DFT results

With MACE-MPA-0 (machine-learned potential), we obtain for Cs4TaNb3N8 [P-4] a cell volume (16 atoms) of 347.8 Å³. Calculations on AgSbSn [I4mm] with r2SCAN+SOC yield a unit cell volume of 146.0 Å³ and a number of atoms in the cell of 6. With GGA-PBEsol, we obtain for Ag [Fm-3m] a unit-cell volume of 66.76 Å³ and a number of atoms in the cell of 4. Calculations on RbSn2As2 [R-3m] with r2SCAN+rVV10 yield a unit cell volume (hexagonal axes, Z = 3) of 436.5 Å³. Calculations on Y8Ni2Pd [C2/m] with r²SCAN yield a cell volume V of 561.7 Å³ and a number of atoms in the cell of 22. With r²SCAN, we obtain for NdVO2N [Pna21] a unit cell volume of 231.8 Å³ and a number of atoms in the cell of 20. Calculations on Ti2WNi [Fm-3m] with r²SCAN yield a cell volume of 232.2 Å³ and a number of formula units Z of 4. Calculations on PdPtSTe [Pmm2] with GGA-PBEsol yield a volume of the unit cell of 88.25 Å³, a number of formula units Z of 1 and a volume per atom of 22.06 Å³. Calculations on FeCoB [Fmmm] with GGA-PBEsol yield a conventional cell volume (Z = 8) of 204.4 Å³. Calculations on CuTaS3 [P-1] with r²SCAN yield a unit-cell volume of 192.5 Å³ and a number of formula units Z of 2. Calculations on Mg3ZnO4 [Pm-3m] with SevenNet-l3i5 (machine-learned potential) yield a volume of the conventional unit cell of 78.33 Å³ and a number of formula units Z of 1. Calculations on La2Ni4ZnTl3 [P-4m2] with MACE-MPA-0 (machine-learned potential) yield a cell volume of 211.1 Å³ and a number of formula units Z of 1. Calculations on PbNb2O6 [C2/m] with SevenNet-l3i5 (machine-learned potential) yield a conventional cell volume (18 atoms) of 278.3 Å³. Calculations on In2GeSe [I-42d] with HSE yield a cell volume of 474.9 Å³ and a number of atoms in the cell of 16. With GGA-PBEsol, we obtain for Sn2Pb9Si [P3m1] a volume of the conventional unit cell (12 atoms) of 458.4 Å³. Calculations on Ti2NbAu [P42/mmc] with DFT-LDA yield a cell volume (8 atoms) of 128.6 Å³. With r2SCAN+D4, we obtain for Hg9Al2Ge4F24 [P-3] a cell volume V of 569.4 Å³, a number of formula units Z of 1 and a volume per atom of 14.60 Å³. With vdW-DF2, we obtain for Na3Sr3AsSb2 [P-62m] a cell volume V of 289.6 Å³ and a number of atoms in the cell of 9. With r2SCAN+rVV10, we obtain for AgAu5Se3 [P-3m1] a unit cell volume of 428.4 Å³ and a number of formula units Z of 2. With PET-OMAD-S (machine-learned potential), we obtain for ScPd2In2 [P-3m1] a volume of the unit cell of 97.68 Å³, a number of atoms in the cell of 5 and a volume per atom of 19.54 Å³. With HSE06+D3, we obtain for rocksalt CdS [Fm-3m] a unit-cell volume (8 atoms) of 155.3 Å³. Calculations on La6C2NS3 [C2/m] with r²SCAN yield a unit-cell volume of 551.8 Å³ and a number of atoms in the cell of 24. Calculations on SrHfO3 [P63/mmc] with PET-OMat-S (machine-learned potential) yield a unit-cell volume of 442.4 Å³, a number of atoms in the cell of 30 and a volume per atom of 14.75 Å³. Calculations on Ca4Fe9O17 [C2] with r2SCAN+rVV10 yield a cell volume V of 691.2 Å³ and a number of atoms in the cell of 60. With GGA-PBEsol, we obtain for Sn4SiGe3 [Pm] a unit cell volume of 229.0 Å³ and a number of atoms in the cell of 8. Calculations on TcAu2Tl5 [I4/mcm] with r²SCAN yield a unit-cell volume (32 atoms) of 771.8 Å³. With r2SCAN+rVV10, we obtain for C6O3N6 [P63/m] a volume of the conventional unit cell (Z = 2) of 410.4 Å³. With r2SCAN+rVV10, we obtain for PaU3MoRe [P3m1] a unit cell volume of 109.6 Å³, a number of formula units Z of 1 and a volume per atom of 18.26 Å³. With GGA-PBEsol, we obtain for ScAgGa [Immm] a volume of the unit cell of 214.5 Å³, a number of formula units Z of 4 and a volume per atom of 17.88 Å³. With rVV10, we obtain for C6H16O4P2 [P-1] a cell volume of 245.1 Å³ and a number of formula units Z of 1. With HSE, we obtain for BaSr2MgO [P4/mmm] a unit cell volume (5 atoms) of 159.0 Å³ and a volume per atom of 31.81 Å³. With DFT-LDA, we obtain for Hf2TiGeO8 [C222] a conventional cell volume of 292.0 Å³, a number of formula units Z of 2 and a volume per atom of 12.16 Å³.